r2SCAN+rVV10 and r2SCAN run on ordered InAs0.25P0.75 (P-43m, No. 215) finished: maximum thickness-shear electromechanical coupling coefficient k² = 0.0 %, maximum effective transverse piezoelectric stress constant of a clamped thin film = 0.01 C/m2, largest energy harvesting figure of merit e31,f²/ε = 0 GPa
DFT-r2SCAN run on stannite ZnCu2SiS4 finished: maximum thickness-shear electromechanical coupling coefficient k² = 0.3 %, maximum effective transverse piezoelectric stress constant of a clamped thin film = 0.12 C/m2, largest energy harvesting figure of merit e31,f²/ε = 0.2 GPa
DFT-r2SCAN run on tantalum oxide (Ta2O5) (Cm, No. 8) finished: maximum thickness-shear electromechanical coupling coefficient k² = 2.8 %, maximum effective transverse piezoelectric stress constant of a clamped thin film = 1.25 C/m2, largest energy harvesting figure of merit e31,f²/ε = 7.0 GPa
r2SCAN and HSE06 run on Al3SnB4O12 (R32, No. 155) finished: maximum thickness-shear electromechanical coupling coefficient k² = 0.0 %, maximum effective transverse piezoelectric stress constant of a clamped thin film = 0.14 C/m2, largest energy harvesting figure of merit e31,f²/ε = 0.16 GPa
DFT-r2SCAN run on barium calcium gallium oxide (BaCaGa4O8) (Imm2, No. 44) finished: maximum thickness-shear electromechanical coupling coefficient k² = 5.7 %, maximum effective transverse piezoelectric stress constant of a clamped thin film = 0.69 C/m2, largest energy harvesting figure of merit e31,f²/ε = 4.4 GPa
DFT-r2SCAN run on BaSi2P2 (P4_2mc, No. 105) finished: maximum thickness-shear electromechanical coupling coefficient k² = 0.0 %, maximum effective transverse piezoelectric stress constant of a clamped thin film = 0.03 C/m2, largest energy harvesting figure of merit e31,f²/ε = 0.01 GPa
r2SCAN+U and HSE06 run on doubly ordered perovskite WNiYNaO6 finished: maximum thickness-shear electromechanical coupling coefficient k² = 2.8 %, maximum effective transverse piezoelectric stress constant of a clamped thin film = 0.42 C/m2, largest energy harvesting figure of merit e31,f²/ε = 1.2 GPa
r2SCAN+rVV10 and r2SCAN run on indium selenide (In2Se3) (I4_1md, No. 109) finished: maximum thickness-shear electromechanical coupling coefficient k² = 2.2 %, maximum effective transverse piezoelectric stress constant of a clamped thin film = 0.18 C/m2, largest energy harvesting figure of merit e31,f²/ε = 0.51 GPa
DFT-r2SCAN run on GeNb2O6 (R3) finished: maximum thickness-shear electromechanical coupling coefficient k² = 2.5 %, maximum effective transverse piezoelectric stress constant of a clamped thin film = 0.88 C/m2, largest energy harvesting figure of merit e31,f²/ε = 1.6 GPa
r2SCAN+rVV10 and r2SCAN run on Zn4CdTe4Se (Imm2, No. 44) finished: maximum thickness-shear electromechanical coupling coefficient k² = 0.0 %, maximum effective transverse piezoelectric stress constant of a clamped thin film = 0.01 C/m2, largest energy harvesting figure of merit e31,f²/ε = 0 GPa
r2SCAN+rVV10 and r2SCAN run on TeF4 (P2_12_12_1, No. 19) finished: maximum thickness-shear electromechanical coupling coefficient k² = 3.8 %, maximum effective transverse piezoelectric stress constant of a clamped thin film = 0.35 C/m2, largest energy harvesting figure of merit e31,f²/ε = 0.7 GPa
r2SCAN and HSE06 run on Sr3CaCu2O6 (Cm) finished: maximum thickness-shear electromechanical coupling coefficient k² = 0.2 %, maximum effective transverse piezoelectric stress constant of a clamped thin film = 0.24 C/m2, largest energy harvesting figure of merit e31,f²/ε = 0.51 GPa